Computed values

r²SCAN+SOC run on Ca2FeN2 [C2/m] finished: orbital moments (spins along [4 0 −3], Fe) = 0.027 μB, orbital moments (spins along [102], Fe) = 0.036 μB
r²SCAN+SOC run on K₂PbCu(NO₂)₆ [Fmmm] finished: orbital moments (spins along [1 0.01 0], Cu) = 0.017 μB, orbital moments (spins along [−0.01 1 0], Cu) = 0.024 μB
r²SCAN+SOC run on Na₃Tl₃VCl₈ [R3̄m] finished: orbital moments (spins along c, V) = -0.027 μB, orbital moments (spins along a, V) = -0.029 μB
r²SCAN+SOC run on Nb₃Fe₈Pt [R3m] finished: orbital moments (spins along c, Pt) = 0.085 μB, orbital moments (spins along a, Pt) = 0.099 μB
r²SCAN+SOC run on RbCr(SO4)2 [P-3] finished: orbital moments (spins along c, Cr) = -0.028 μB, orbital moments (spins along a, Cr) = -0.028 μB
r²SCAN+SOC run on HfNiRhPd [Pmmm] finished: orbital moments (spins along a, Hf) = -0.005 μB, orbital moments (spins along a, Ni) = 0.035 μB
r²SCAN+SOC run on BaNi₂Ir [R3̄m] finished: orbital moments (spins along a, Ni) = 0.014 μB
r²SCAN+SOC run on Sr2YCu2FeO7 [Ima2] finished: orbital moments (spins along c, Cu) = 0.020 μB, orbital moments (spins along c, Fe) = 0.013 μB, orbital moments (spins along b, Cu) = 0.020 μB, orbital moments (spins along b, Fe) = 0.012 μB
r²SCAN+SOC run on Y₃Co₇Ni₂ [R3̄m] finished: orbital moments (spins along c, Ni) = 0.045 μB, orbital moments (spins along a, Ni) = 0.042 μB
r²SCAN+SOC run on Ta₄Co₄Ir₅ [I4/m] finished: orbital moments (spins along c, Co) = 0.068 μB, orbital moments (spins along a, Co) = 0.072 μB
r²SCAN+SOC run on MnTiV₄O₁₂ [C2] finished: orbital moments (spins along [1 0 0.77], Mn) = -0.003 μB, orbital moments (spins along [−0.06 0 1], Mn) = -0.003 μB
r²SCAN+SOC run on ScMnCo₄ [F4̄3m] finished: orbital moments (spins along a, Sc) = -0.009 μB, orbital moments (spins along a, Mn) = 0.010 μB, orbital moments (spins along a, Co) = 0.082 μB
r²SCAN+SOC run on Fe₂Rh₅Sn [Pbam] finished: orbital moments (spins along c, Fe) = 0.060 μB
r²SCAN+SOC run on FeCo₂AuN [P4/mmm] finished: orbital moments (spins along c, N) = 0.003 μB
r²SCAN+SOC run on V₂Pd₆Cu [Fmmm] finished: orbital moments (spins along b, V) = 0.011 μB
r²SCAN+SOC run on MoMnIrGe [F-43m] finished: orbital moments (spins along a, Mo) = 0.037 μB, orbital moments (spins along a, Mn) = 0.046 μB, orbital moments (spins along a, Ir) = -0.023 μB
r²SCAN+SOC run on Rh₂NiAl [P4/mmm] finished: orbital moments (spins along c, Ni) = 0.063 μB, orbital moments (spins along a, Ni) = 0.079 μB
r²SCAN+SOC run on TiFeIr₄Zn₂ [P4/mmm] finished: orbital moments (spins along c, Ti) = 0.001 μB, orbital moments (spins along c, Fe) = 0.090 μB
r²SCAN+SOC run on Ag2ScTi2S6 [P-31m] finished: orbital moments (spins along c, Ti) = -0.007 μB, orbital moments (spins along [1 −1 0], Ti) = -0.010 μB
r²SCAN+SOC run on Pd₂NiAl [Fmmm] finished: orbital moments (spins along b, Ni) = 0.043 μB
r²SCAN+SOC run on Cs₂CrCl₂F₄ [I4/mmm] finished: orbital moments (spins along c, Cr) = -0.004 μB, orbital moments (spins along a, Cr) = -0.035 μB
r²SCAN+SOC run on CrNb₂O₆ [C2/m] finished: orbital moments (spins along b, Cr) = -0.027 μB, orbital moments (spins along b, Nb) = -0.003 μB
r²SCAN+SOC run on CaCr₂Al₂₀ [Fd3̄m] finished: orbital moments (spins along a, Cr) = -0.008 μB
r²SCAN+SOC run on Hf₂FeRu [P4/mmm] finished: orbital moments (spins along a, Fe) = 0.009 μB
r²SCAN+SOC run on Ta₆Fe₅Ru [Cmmm] finished: orbital moments (spins along a, Ru) = 0.008 μB
r²SCAN+SOC run on Cs2FeCrS4 [Fddd] finished: orbital moments (spins along c, Cr) = -0.024 μB, orbital moments (spins along b, Cr) = -0.023 μB
r²SCAN+SOC run on CoRh₆Zn [C2/m] finished: orbital moments (spins along b, Co) = 0.079 μB
r²SCAN+SOC run on TiCrRhZn [F4̄3m] finished: orbital moments (spins along a, Ti) = -0.010 μB, orbital moments (spins along a, Cr) = -0.006 μB
r²SCAN+SOC run on La₂MgCrO₆ [C2/m] finished: orbital moments (spins along b, Cr) = -0.034 μB
r²SCAN+SOC run on AgNiSnS₄ [Imma] finished: orbital moments (spins along b, Ag) = 0.005 μB, orbital moments (spins along b, Ni) = 0.045 μB
r²SCAN+SOC run on La3CoTe [P63/m] finished: orbital moments (spins along c, Co) = 0.050 μB
r²SCAN+SOC run on LaFeNiAs₂ [I4̄m2] finished: orbital moments (spins along c, Fe) = 0.054 μB, orbital moments (spins along c, Ni) = 0.001 μB, orbital moments (spins along [1 −1 0], Ni) = 0.006 μB